formula, symmetry, system, theory, remark, result
BaAs2, Pc, -, r2SCAN+rVV10 and r2SCAN, signs depend on the cell's orientation, piezoelectric strain coefficient d11 0.3 pC/N; piezoelectric strain coefficient d12 -0.7 pC/N; piezoelectric strain coefficient d13 -0.3 pC/N; piezoelectric strain coefficient d15 -5.7 pC/N; piezoelectric strain coefficient d24 2.5 pC/N; piezoelectric strain coefficient d26 -5.0 pC/N
ordered Ga0.5Al0.5, P-1, -, r²SCAN, -, ε_2 at 3 eV excluding the intraband (Drude) term 4.7; ε_2 at 5 eV excluding the intraband (Drude) term 0.94
tetragonal silver thiogallate, -, -, r²SCAN, -, in-plane electron effective mass m*_ab 0.20 m_e; electron mass parallel to the c-axis 0.18 m_e
TiN(001) in contact with BP(110), -, -, r2SCAN+rVV10, -, interface distance d_int 2.38 Å
TiPt2Se3Te3, P3m1, "V_Pt^{0} center (next to 3 Se and 3 Te), 36-site supercell, all Δμ = 0 relative to the elemental phases", r2SCAN+D3(BJ)-ATM, doubtful: it includes the strain energy of another functional's geometry, formation enthalpy 2.84 eV
TiMo2Al2, -, "(100)-oriented film, around 10 Å in thickness, indices relative to the ordered structure's axes, outermost Al exchanged for Ge", GGA-PBEsol, -, mean distance to the closest neighbouring atom 2.539 Å; thickness d from the bottommost to the topmost atom 8.679 Å; distance from a substituted site to the nearest host atom in the film 2.531 Å
K3AuSn4, Pmmn, 1 GPa, r²SCAN, -, volume 34.5 Å³/atom
Zn4OTe3, P-43m, "+3% biaxial strain in the (001) plane, other dimensions held", optB88-vdW, -, density of states within about 0.2 eV of the Fermi energy 0.288 states/eV per atom; energy difference ΔE with respect to the unstrained lattice 14.51 meV atom⁻¹; average in-plane stress (tensile positive) 3.044 GPa
AcCo2O6, C2/m, -, r2SCAN+U, -, energy above the convex hull 102 meV atom⁻¹; mass per unit volume 6.58 g cm⁻³; ΔH_f (incl. SOC) -1.653 eV per atom
TlAsS2, P21/c, -, PBE0, -, formation energy -0.30 eV per atom
MgIrZn2O6, R3, -, r²SCAN, -, density of states within about 0.4 eV of the Fermi energy 0.546 states/eV per atom
Ce2GeAt2, P-3m1, -, r2SCAN+rVV10, -, calculated direct band gap 0.16 eV; calculated E_gap with SO coupling 0.11 eV
Zn3CdBi2P2N8, P1, -, r²SCAN, -, wavenumber of the lowest-lying optical phonon at the Brillouin zone centre (negative if imaginary) 76.72 cm^-1
ordered Cd0.5Zn0.5Te, P-4m2, -, r2SCAN+rVV10 and r2SCAN, -, maximum longitudinal piezoelectric modulus e 0.04 C m⁻²; maximum longitudinal piezoelectric strain coefficient 0.7 pC/N; maximum shear piezoelectric coefficient d 1.6 pC/N; absolute value of the hydrostatic piezoelectric charge coefficient 0.0 pC/N; piezoelectric voltage constant g_33 maximized over crystal orientation 8.0 mV m/N; maximum piezoelectric coupling k² for the thickness mode 0.0 %
TiSe, P-6m2, -, MACE-MPA-0 (machine-learned potential), -, highest Gamma-point phonon wavenumber of the calculated cell 217.9 cm^-1
ZnVP2O7, P-1, -, r2SCAN+U, -, V atomic magnetic moment μ(V) 2.21 Bohr magnetons
Ba2TiMnO6, Fm-3m, -, PBEsol+U, not the ground state; doubtful, direction-averaged hole mass m_h (harmonic mean) 1.133 m_e
AgCr2Te4, Fd-3m, -, r2SCAN+rVV10, -, η_Q(Te) 0.00
Ga7Te10(01-12) [R32] on top of LaYO3(100) [Pnma], -, -, r2SCAN+rVV10 with HSE06 band edges, -, VBO (film − the substrate) 2.31 eV; CBO (film − the substrate) -2.56 eV
Li2TaO3, C2/m, positive charge carriers (holes), r2SCAN + SOC, "The undoped crystal's own electrons and holes change the coefficient by 10 μV/K or more up to 10¹⁸ per cm³ at 600 K and up to 10¹⁹ at 900 K, and the second set's often at heavier doping and lower temperature too. Those values hang on the gap, and on giving electrons and holes the same relaxation time. r2SCAN usually makes a gap too narrow. HSE06 gives these bands a gap of 1.46 eV", thermoelectric power at 300 K and a carrier density of 1e+18 cm⁻³ 602 μV K⁻¹; thermoelectric power at 300 K and a carrier density of 1e+19 cm⁻³ 405 μV K⁻¹; thermoelectric power at 300 K and a carrier density of 1e+20 cm⁻³ 215 μV K⁻¹; thermoelectric power at 300 K and a carrier density of 1e+21 cm⁻³ 76 μV K⁻¹
C11H10F3IN2O3S, P-1, -, r2SCAN+rVV10, -, mean atoms-in-molecules (AIM) basin volume for C 10.1 Å3; mean atoms-in-molecules (AIM) basin volume for H 6.1 Å3; mean atoms-in-molecules (AIM) basin volume for O 18.3 Å3; mean atoms-in-molecules (AIM) basin volume for N 13.0 Å3; mean atoms-in-molecules (AIM) basin volume for S 4.8 Å3; mean atoms-in-molecules (AIM) basin volume for I 39.5 Å3
LiEuUF8, I-4, -, HSE, -, largest sphere-integrated Eu moment magnitude 5.88 Bohr magnetons; largest sphere-integrated U moment magnitude 1.68 Bohr magnetons
ordered ZrTe0.5S1.5, C2/m, positive charge carriers (holes), r2SCAN + SOC, "The undoped crystal's own electrons and holes change the coefficient by 10 μV/K or more up to 10¹⁹ per cm³ at 300 K, up to 10²⁰ at 600 K and up to 10²⁰ at 900 K, and the second set's often at heavier doping and lower temperature too. Those values hang on the gap, and on giving electrons and holes the same relaxation time. r2SCAN usually makes a gap too narrow. HSE06 gives these bands a gap of 0.39 eV", thermoelectric power at 900 K and a carrier density of 1e+18 cm⁻³ 61 μV K⁻¹; thermoelectric power at 900 K and a carrier density of 1e+19 cm⁻³ 67 μV K⁻¹; thermoelectric power at 900 K and a carrier density of 1e+20 cm⁻³ 100 μV K⁻¹; thermoelectric power at 900 K and a carrier density of 1e+21 cm⁻³ 34 μV K⁻¹
SrMgBiF, P4/nmm, -, r2SCAN+rVV10, -, bulk elastic modulus 45 GPa